Calculated properties

When In1 Sb1 Te3 (P2/m) is calculated with rev-vdW-DF2, the volume of the unit cell (Z = 2) is 318.0 Å³ and the volume per atom is 31.80 Å³.
When ordered Ta0.5Nb0.5C (P-6m2) is calculated with DFT-PBE, the unit cell volume is 53.18 Å³ and the number of atoms in the cell is 4.
We ran DFT (r2SCAN) on Dy5 Ge2 In1 (I4/mcm) and found that its conventional cell volume is 840.3 Å³ and its number of atoms in the cell is 32.
We ran DFT (LDA) on hexagonal titanium diboride and found that its unit cell volume (Z = 1) is 24.78 Å³.
We ran vdW-DF-cx on Cu2 Pa1 Te3 (Cmcm) and found that its volume of the conventional unit cell is 591.6 Å³, its number of atoms in the cell is 24 and its volume per atom is 24.65 Å³.
We ran DFT (LDA) on C2 Ta1 Ti1 (P4/mmm) and found that its unit cell volume is 41.02 Å³, its number of atoms in the cell is 4 and its volume per atom is 10.26 Å³.
We ran DFT-PBEsol on CrAu2 (P63/mmc) (remark: not the ground state) and found that its volume of the conventional unit cell is 98.52 Å³ and its number of formula units Z is 2.
We ran revPBE on Cu1 Sb1 Sr1 (P6_3/mmc) and found that its volume of the unit cell is 164.9 Å³ and its number of atoms in the cell is 6.
When ordered TaGe0.25Si1.75 (Pmm2) is calculated with BEEF-vdW, the volume of the unit cell (12 atoms) is 178.7 Å³.
We ran PET-OMat-S (machine-learned potential) on ordered Cd0.75Hg0.25S0.25Se0.5Te0.25 (Cm) and found that its conventional cell volume is 489.5 Å³, its number of atoms in the cell is 16 and its volume per atom is 30.60 Å³.
When Ag1 Fr2 I6 Mo1 (Fm-3m) is calculated with r²SCANh, the unit cell volume is 1627 Å³, the number of formula units Z is 4 and the volume per atom is 40.68 Å³.
We ran DFT (r2SCAN) on ordered PbSn2Cd0.5Hg0.5Te4 (Fmmm) and found that its unit cell volume is 2042 Å³ and its number of atoms in the cell is 64.